First-principles data

With r2SCAN, we obtain for rock-salt tin monophosphide (SnP) (Fm-3m) a hull distance of 56 meV per atom, a cohesion energy of 3.32 eV atom⁻¹, a density of states at the Fermi level of 0.30 per eV per atom, a Sommerfeld constant without mass enhancement of 1.44 mJ/(mol K²), a ρ_calc of 5.81 g cm⁻³ and a DFT+SOC formation energy of 0.010 eV atom⁻¹. In the lab, it shows a density of 5.86 g/cm³ (NaCl type, high-pressure phase quenched to ambient, powder X-ray diffraction). Calculations on Ca4Ag2Zn (R-3m) with r2SCAN yield a hull distance of 69 meV per atom, a cohesion energy of 2.42 eV atom⁻¹, a density of states at the Fermi level of 0.94 per eV per atom, a Sommerfeld constant without mass enhancement of 15.47 mJ/(mol K²) and a ρ_calc of 3.73 g cm⁻³. Calculations on VMnRhIr (Pmmm) with r2SCAN yield a hull distance of 74 meV per atom, a cohesion energy of 5.57 eV atom⁻¹, a density of states at the Fermi level of 0.92 per eV per atom, a Sommerfeld constant without mass enhancement of 8.68 mJ/(mol K²), a ρ_calc of 12.27 g cm⁻³ and a DFT+SOC formation energy of -0.450 eV atom⁻¹. Calculations on Co2Pt7 (Fmmm) with PBEsol+DMFT yield a Sommerfeld coefficient γ of 138.24 mJ/(mol K²). With r2SCAN, we obtain for Hf2Co2In (Immm) a hull distance of 133 meV per atom, a cohesion energy of 5.15 eV atom⁻¹, a density of states at the Fermi level of 0.55 per eV per atom, a Sommerfeld constant without mass enhancement of 6.45 mJ/(mol K²), a ρ_calc of 11.59 g cm⁻³ and a DFT+SOC formation energy of -0.237 eV atom⁻¹. With r2SCAN, we obtain for YScIn2 (P4/mmm) a hull distance of 20 meV per atom, a cohesion energy of 3.80 eV atom⁻¹, a density of states at the Fermi level of 0.60 per eV per atom, a Sommerfeld constant without mass enhancement of 5.68 mJ/(mol K²) and a ρ_calc of 6.19 g cm⁻³. With PBEsol+DMFT, we obtain for Ni5Cu2Au2 (Immm) a Sommerfeld coefficient γ of 73.719 mJ/(mol K²). With r2SCAN, we obtain for Gd4Ru6O19 (I23) a constant-volume heat capacity (Cv, 50 K) of 96 J/(mol K), a constant-volume heat capacity (Cv, 100 K) of 226 J/(mol K), a constant-volume heat capacity (Cv, 200 K) of 435 J/(mol K), a constant-volume heat capacity (Cv, 298 K) of 551 J/(mol K), a constant-volume heat capacity (Cv, 600 K) of 670 J/(mol K) and a constant-volume heat capacity (Cv, 1000 K) of 702 J/(mol K). Calculations on Hf3TiFe8 (R3m) with PBEsol+DMFT yield a Sommerfeld coefficient γ of 106.78 mJ/(mol K²). Calculations on AgTeO4 (P21/c) with r2SCAN yield a phonon entropy at 50 K of 7.2 J/(mol K), a phonon entropy at 100 K of 28.8 J/(mol K), a phonon entropy at 200 K of 76.8 J/(mol K), a phonon entropy at 298 K of 117.6 J/(mol K), a phonon entropy at 600 K of 207.6 J/(mol K) and a phonon entropy at 1000 K of 280.8 J/(mol K). With PBEsol+DMFT, we obtain for TaZrMn4 (F-43m) (in the HfZrMn4 lattice) a Sommerfeld coefficient γ of 54.882 mJ/(mol K²). With r2SCAN, we obtain for K3Cu2O4 (Cmcm) a phonon entropy at 50 K of 20.7 J/(mol K), a phonon entropy at 100 K of 72.0 J/(mol K), a phonon entropy at 200 K of 164.7 J/(mol K), a phonon entropy at 298 K of 234.9 J/(mol K), a phonon entropy at 600 K of 377.1 J/(mol K) and a phonon entropy at 1000 K of 487.8 J/(mol K).